First-principles data

Crystal & Space group & Functional & Result \\
\hline
Bi$_{4}$FeAl$_{7}$O$_{18}$ & P2 & r2SCAN+U shifted to the HSE06 gap & refractive index n$_{b}$ at 589 nm 2.00; refractive index at 22° from [001] at a wavelength of 589 nm 2.02; n (λ = 589 nm, E at 22° to a) 2.02 \\
K2CeAg2Se4 & C2/m & r2SCAN+rVV10 shifted to the HSE06 gap & n(589 nm) nearly ⊥ ab 2.69; refractive index n$_{b}$ at 589 nm 2.80; n (λ = 589 nm, E at 7° to a) 3.24 \\
Sr$_{3}$InN$_{3}$ & P6$_{3}$/m & r2SCAN shifted to the HSE06 gap & ordinary-ray index of refraction at a wavelength of 589 nm 3.14; refractive index along the c axis at 589 nm 2.52 \\
Li$_{4}$NiNbO$_{6}$ & C2 & r2SCAN+U shifted to the HSE06 gap & refractive index at 37° from [001] at a wavelength of 589 nm 2.15; refractive index n$_{b}$ at 589 nm 2.23; n (λ = 589 nm, E at 19° to a) 2.46 \\